| Crystal | Symmetry | Functional | Remark | Result |
|---|---|---|---|---|
| HgIn4Bi4Te | R3m | MACE-MPA-0 (machine-learned potential) | - | cell volume (hexagonal axes) 1168 Å³; number of formula units Z 3 |
| TaPd<sub>3</sub> | Fmmm, orthorhombic | HSE06 hybrid DFT | - | unit cell volume 241.6 Å³; number of formula units Z 4; volume per atom 15.10 Å³ |
| Ra3BaO4 | Cmmm | optB86b-vdW | - | cell volume (16 atoms) 362.5 Å³ |
| KAlTi<sub>2</sub>O<sub>6</sub> | Amm2, orthorhombic | DFT-LDA | - | volume of the unit cell 308.8 Å³; number of atoms in the cell 20 |
| Ca<sub>2</sub>Dy<sub>15</sub>I<sub>16</sub>Cl<sub>31</sub> | P1, triclinic | optB86b-vdW | - | volume of the unit cell 2164 Å³; number of formula units Z 1; volume per atom 33.82 Å³ |
| Y2IrSe5 | R-3m | r2SCAN+rVV10 | - | conventional cell volume (hexagonal axes) 610.8 Å³; number of atoms in the cell 24 |
| Hf<sub>3</sub>Ir<sub>2</sub>PdGaAl<sub>2</sub> | Amm2, orthorhombic | r2SCAN meta-GGA | - | volume of the conventional unit cell (18 atoms) 304.4 Å³ |
| Sn | I-43d, cubic | r2SCAN meta-GGA | doubtful | cell volume 331.6 Å³; number of atoms in the cell 12; volume per atom 27.64 Å³ |